{"compound": "cubic TaRuNi4", "space_group": "F-43m, No. 216", "method": "HSE06", "remark": "doubtful", "unit cell volume (24 atoms) [Å³]": 291.1}
{"compound": "tetragonal LiLa2AuO2S2", "space_group": "P-4m2, No. 115", "method": "HSE06", "unit cell volume (Z = 1) [Å³]": 143.7, "volume per atom [Å³]": 17.97}
{"compound": "orthorhombic YRh3O6", "space_group": "P212121, No. 19", "method": "r²SCAN", "volume of the unit cell (Z = 8) [Å³]": 896.0}
{"compound": "triclinic Na3LiH12Si8O24", "space_group": "P1, No. 1", "method": "PBEsol", "remark": "doubtful: the cell isn't fully relaxed", "unit cell volume (48 atoms) [Å³]": 512.0}
{"compound": "orthorhombic GaBNP", "space_group": "Pmc21, No. 26", "method": "vdW-DF2", "unit-cell volume (Z = 2) [Å³]": 101.5}
{"compound": "monoclinic Gd3(OH)3S3·H2O", "space_group": "Cm, No. 8", "method": "r2SCAN+rVV10", "unit-cell volume (Z = 2) [Å³]": 414.6}
{"compound": "rock-salt LuBi", "space_group": "Fm-3m", "method": "r2SCAN+rVV10", "unit cell volume [Å³]": 234.6, "number of atoms in the cell": 8, "volume per atom [Å³]": 29.33}
{"compound": "Mg3CdZn2Se6", "space_group": "P3m1", "method": "MACE-MPA-0+D3(BJ) (machine-learned potential)", "unit cell volume [Å³]": 305.4, "number of formula units Z": 1}
{"compound": "tetragonal GdSnN", "space_group": "P4/nmm, No. 129", "method": "r²SCAN", "volume of the unit cell [Å³]": 134.8, "number of formula units Z": 2}
{"compound": "tetragonal Cd2ZnSeTe2", "space_group": "I-4m2, No. 119", "method": "r2SCAN+D3(BJ)-ATM", "conventional cell volume (Z = 2) [Å³]": 364.7}
{"compound": "trigonal ZrNb2CN2", "space_group": "P3m1, No. 156", "method": "r²SCAN", "unit cell volume [Å³]": 68.32, "number of atoms in the cell": 6}
{"compound": "rhombohedral K3Bi3HfSe8", "space_group": "R-3m, No. 166", "method": "r2SCAN+rVV10", "volume of the conventional unit cell (hexagonal axes, 45 atoms) [Å³]": 1390}
{"compound": "zinc-blende HgSe", "method": "AM05", "volume of the unit cell [Å³]": 234.7, "number of formula units Z": 4, "volume per atom [Å³]": 29.33}
{"compound": "rhombohedral Zr2Cu2Be15", "space_group": "R-3m, No. 166", "method": "r²SCAN", "cell volume V (hexagonal axes) [Å³]": 558.6, "number of formula units Z": 3, "volume per atom [Å³]": 9.800}
{"compound": "cubic Co4InO8", "space_group": "F-43m, No. 216", "method": "r2SCAN+U", "volume of the conventional unit cell (52 atoms) [Å³]": 546.5}
{"compound": "orthorhombic Cs4Ge(P2Se6)2", "space_group": "Pca21, No. 29", "method": "r²SCAN", "conventional cell volume (Z = 4) [Å³]": 2856}
{"compound": "orthorhombic Hf2TaMo3", "space_group": "Cmm2, No. 35", "method": "r2SCAN+SOC", "unit cell volume (12 atoms) [Å³]": 213.9, "volume per atom [Å³]": 17.82}
{"compound": "zinc-blende CdTe", "space_group": "F-43m", "method": "r²SCAN", "unit cell volume [Å³]": 282.7, "number of formula units Z": 4, "volume per atom [Å³]": 35.34}
{"compound": "tetragonal MgCdMnCl6", "space_group": "P42nm, No. 102", "method": "r2SCAN+U", "unit cell volume [Å³]": 421.6, "number of formula units Z": 2}
{"compound": "Zr2Cu2GeSiAs2", "space_group": "P-4m2", "method": "r2SCAN+D3(BJ)", "volume of the unit cell [Å³]": 128.8, "number of atoms in the cell": 8}
{"compound": "hexagonal LaNiAl", "space_group": "P-62m, No. 189", "method": "PET-OMAD-S (machine-learned potential)", "volume of the conventional unit cell (Z = 3) [Å³]": 173.1, "volume per atom [Å³]": 19.23}
{"compound": "cubic YRuGa3", "space_group": "Pm-3m, No. 221", "method": "r²SCAN", "cell volume [Å³]": 260.6, "number of atoms in the cell": 15, "volume per atom [Å³]": 17.37}
{"compound": "L21 GdCu2In", "method": "r²SCAN", "unit cell volume (16 atoms) [Å³]": 292.2}
{"compound": "orthorhombic SrCaNb2O6", "space_group": "Pmn21, No. 31", "method": "r²SCAN", "volume of the unit cell [Å³]": 254.1, "number of formula units Z": 2}
{"compound": "α-spodumene (LiAlSi2O6)", "method": "r²SCAN", "unit cell volume (40 atoms) [Å³]": 389.6}
{"compound": "YGaCO", "space_group": "P63mc", "method": "MACE-MPA-0+D3(BJ) (machine-learned potential)", "cell volume V [Å³]": 107.2, "number of formula units Z": 2}
{"compound": "orthorhombic Na3B20", "space_group": "Cmmm, No. 65", "method": "r²SCAN", "unit cell volume [Å³]": 436.1, "number of atoms in the cell": 46}
{"compound": "monoclinic LuWO4", "space_group": "P2/c, No. 13", "method": "r2SCAN+U+rVV10", "unit-cell volume (Z = 2) [Å³]": 139.9}
{"compound": "beta-Bi2Mo2O9", "method": "PBE0", "volume of the conventional unit cell [Å³]": 1568, "number of atoms in the cell": 104, "volume per atom [Å³]": 15.08}
{"compound": "trigonal ZrTa2V6", "space_group": "P-3m1, No. 164", "method": "PBE", "volume of the conventional unit cell [Å³]": 281.0, "number of formula units Z": 2, "volume per atom [Å³]": 15.61}
{"compound": "trigonal In2Al4P3As3", "space_group": "P3m1, No. 156", "method": "mBEEF", "cell volume V (12 atoms) [Å³]": 280.2}
{"compound": "hexagonal NaSrBi", "space_group": "P-62m, No. 189", "method": "PET-OMAD-S (machine-learned potential)", "unit cell volume (Z = 3) [Å³]": 293.0, "volume per atom [Å³]": 32.56}